Simulation summary

## AgMg2InSe4 (No. 121)
r2SCAN+rVV10 results
root-mean-square displacement of silver along the c axis at 298 K: 0.187 Å
√⟨u_⊥c²⟩ of Ag at 298 K: 0.176 Å
root-mean-square displacement of magnesium along the c axis at 298 K: 0.136 Å
√⟨u_⊥c²⟩ of Mg at 298 K: 0.132 Å
root-mean-square displacement of indium along the c axis at 298 K: 0.122 Å
√⟨u_⊥c²⟩ of In at 298 K: 0.127 Å

## Sc4InC2Sb (P-6m2)
r2SCAN results
real part of the dielectric function at 633 nm: -1.8
imaginary part of the dielectric function at 633 nm: 13

## glassy Ga23Se70Te7
r2SCAN+rVV10 results
remark: a learned potential made the glass; this method failed its lab check; its conductivities tend to be low
thermal conductivity at 600 K from Allen-Feldman theory: 0.157 W m-1 K-1

## (NH4)2SO4 (No. 33)
r2SCAN+rVV10 results
O 2p orbital occupancy per atom: 4.9
DOS-weighted average of E − E_VBM over occupied O 2p states: -2.31 eV

## BS (Fmm2)
HSE06+D3 results
lowest optical phonon frequency at Γ (imaginary shown as negative): 201.3 cm-1

## Lu2Sc2S3O4 (No. 38)
PBEsol results
mean high-frequency relative permittivity: 7.091
polarization-averaged long-wavelength refractive index: 2.663

## Th2SbTe (No. 166)
r2SCAN results
shear modulus of elasticity: 26 GPa
elastic modulus (E): 71 GPa

## CsYbAlSe3 (No. 63)
r2SCAN+rVV10 results
average Bader charge of Cs: 0.81 e
average Bader charge of Yb: 1.51 e
average Bader charge of Al: 2.16 e
average Bader charge of Se: -1.49 e

## Ni2(O3)(SO4) (No. 31)
r2SCAN+U results
conduction-band density-of-states effective mass: 5.6 m_0
NC (300 K): 3.3e+20 cm^-3
spacing of the two lowest conduction bands in the spin channel of the CBM: 0.03 eV
hole effective mass: 6.7 m_0
hole DOS mass mdh: 11 m_0
300 K effective density of valence-band states NV: 8.9e+20 cm^-3

## ordered Ba0.5Sr1.5Sn (No. 26), conduction electrons
r2SCAN + spin-orbit coupling results
remark: The undoped crystal's own electrons and holes change the coefficient by 10 μV/K or more up to 10¹⁸ per cm³ at 600 K and up to 10¹⁹ at 900 K, and the second set's often at heavier doping and lower temperature too. Those values hang on the gap, and on giving electrons and holes the same relaxation time. r2SCAN usually makes a gap too narrow
peak thermoelectric power factor per relaxation time at 300 K: 4.9 ×10¹⁰ W/(m K² s)
peak thermoelectric power factor per relaxation time at 600 K: 14 ×10¹⁰ W/(m K² s)
peak thermoelectric power factor per relaxation time at 900 K: 23 ×10¹⁰ W/(m K² s)

## CaLaPS (No. 160), (10-17) facet, top layer a half layer of S, then La, from the bulk band edges
HSE06 results
conduction band minimum below the vacuum level: 3.23 eV

## orthorhombic NiSi(001)/orthorhombic BiVO4(010) contact
r2SCAN+rVV10 with HSE06 band edges results
remark: this method failed a lab check: a barrier's change between two metals on one substrate
Schottky barrier to the valence band: 3.03 eV

## SrHI (No. 129)
r2SCAN+rVV10 results
E_vac − E_CBM (monolayer): 2.36 eV
layer thickness z_max − z_min from atomic coordinates: 5.80 Å
monolayer strain on release from the crystal: -1.5 %
interlayer distance in the bulk crystal: 8.38 Å
shortest interatomic distance between layers: 4.14 Å

## barium tetragermanate-type BaSi4O9 (No. 150), calculated at 300 K
r2SCAN results
lattice thermal conductivity κL: 6.4 W m-1 K-1
κL (isotopically pure): 6.4 W m-1 K-1
lattice thermal conductivity at a grain size of 100 nm: 4.6 W m-1 K-1
lattice thermal diffusivity (D_lat): 2.9 mm²/s
heat capacity at constant volume (Cv): 2.18 MJ/(m³ K)
anharmonic phonon linewidth as a percentage of phonon frequency (weighted by heat capacity): 0.80

## SnS2 (No. 227), N_S defect
r2SCAN with HSE06 band edges results
E_ZPL (hole capture, initial charge -1): 1.35 eV
dFC (hole capture, initial charge state -1): 0.58 eV
mean phonon energy ħω for hole capture at q = -1: 25 meV
S (Huang–Rhys, lower bound) for h⁺ capture at q = -1: 22.6
classical energy barrier for hole capture by multiphonon emission at charge -1: 0.26 eV
vertical emission energy for radiative hole capture by the -1 state: 0.77 eV

## K3BiNi2O6 (No. 12)
r2SCAN+U shifted to the HSE06 gap results
direct absorption onset at α = 1 μm⁻¹: 3.53 eV
calculated onset energy in excess of the band gap Eg: 0.71 eV
direct absorption onset at α = 10 μm⁻¹: 4.11 eV
589 nm absorption coefficient due to k-conserving transitions: 0.00 per μm
maximum theoretical PV efficiency for a 0.5-micrometer-thick absorber (direct absorption only): 1.6 %

## BaSrCaWO6 (No. 2), conduction electrons
r2SCAN + spin-orbit coupling results
peak thermoelectric power factor per relaxation time at 300 K: 14 ×10¹⁰ W/(m K² s)
peak thermoelectric power factor per relaxation time at 600 K: 36 ×10¹⁰ W/(m K² s)
peak thermoelectric power factor per relaxation time at 900 K: 47 ×10¹⁰ W/(m K² s)

## chalcopyrite CuGaS2 (No. 122), uniaxial strain ε = +0.75% along [100]
HSE06 results
cell length c: 10.50 Å
mass density: 4.323 g cm⁻³
average nearest-neighbor distance ⟨dNN⟩: 2.300 Å
shortest Cu–neighbor distance in the first coordination shell: 2.327 Å
maximum distance from Cu to its first-shell neighbors: 2.328 Å
mean strain normal to the load axis: -0.223 %
measured: unstrained CuGaS2 (chalcopyrite, I-42d): density = 4.35 g/cm³; unstrained CuGaS2 (tetragonal, I-42d): a = 5.36, c = 10.49 Å

## TiTeHI (No. 160)
PET-OMat-S+D3(BJ) (machine-learned potential) results
second-order elastic constant C44: 14.41 GPa
isotropic Poisson ratio (VRH): 0.238

## Ca2RhH6 (No. 225), (210) facet
r2SCAN results
specific surface energy: 0.76 J/m²

## SiS2 (No. 33)
r2SCAN+D4 results
energy per atom referenced to the I-42d structure: 26.30 meV per atom

## Mn4CuGaC2 (No. 187)
r2SCAN results
average QTAIM atomic volume of Mn: 9.9 Å³
average QTAIM atomic volume of Cu: 15.1 Å³
average QTAIM atomic volume of Ga: 16.0 Å³
average QTAIM atomic volume of C: 9.3 Å³

## Ba2DyWO6 (No. 12)
r2SCAN+U results
conduction-band density-of-states effective mass: 1.8 m_0
NC (300 K): 6e+19 cm^-3
spacing of the two lowest conduction bands in the spin channel of the CBM: 0.11 eV
hole effective mass: 4.4 m_0
hole DOS mass mdh: 9.5 m_0
300 K effective density of valence-band states NV: 7.3e+20 cm^-3

## Ag6TeF12 (No. 148)
r2SCAN results
calculated full band gap of the gapped spin channel: 2.62 eV

## GaAlTeO6 (No. 102)
r2SCAN results
shear modulus of elasticity: 130 GPa
elastic modulus (E): 325 GPa
Poisson's ratio: 0.26
mass density: 5.92 g cm⁻³
bulk modulus under hydrostatic loading: 219 GPa
elastic anisotropy (universal index): 0.86

## largely disordered Ti3Pb/a-HfO2 interface
r2SCAN with HSE06 band edges results
remark: a learned potential made the glass; doubtful
Schottky barrier to the valence band: 4.429 eV

## BaAl2(P2O7)2 (No. 2), N_O defect, 2i position, fractional coordinates 0.32, 0.37, 0.24
HSE06 results
transition level ε(2+/3+) measured from the VBM: 0.06 eV
transition level ε(2+/3+) measured down from the CBM: 7.41 eV
transition level ε(+/2+) measured from the VBM: 0.48 eV
transition level ε(+/2+) measured down from the CBM: 7.00 eV
transition level ε(0/+) measured from the VBM: 1.03 eV
transition level ε(0/+) measured down from the CBM: 6.44 eV

## ordered Hf0.5Ti0.5Rh (No. 123)
r2SCAN results
D(EF): 0.89 per eV per atom

## Rb3CmP2S8 (No. 4)
r2SCAN+rVV10 results
energy above the convex hull: 0.0 meV per atom
cohesive energy Ec: 3.98 eV atom⁻¹
mass density: 3.69 g cm⁻³
net magnetisation: 7 μB per formula unit
DFT+SOC formation energy: -1.240 eV atom⁻¹

## C6H4CuN6O2 (P21/m)
r2SCAN+rVV10 results
stiffness coefficient c44: 4.7 GPa
stiffness coefficient c55: 4.1 GPa
stiffness coefficient c66: 3.1 GPa
stiffness coefficient c15: -2.7 GPa
stiffness coefficient c25: -3.6 GPa
stiffness coefficient c35: 6.1 GPa

## Ge4SSe3, B substituting for Ge (site 3 of 4) in a sheet, 1 in 16
LDA results
remark: doubtful
calculated widest band gap in the vicinity of the Fermi level: 0.555 eV

## LaIr4In6 (No. 121)
r2SCAN results
D(EF): 0.58 per eV per atom